Simulation summary

Bi2Pt2O7 in Fd-3m, (111) surface, ending in 3 O over O, from the bulk band edges / HSE06 / surface ionization energy 6.74 eV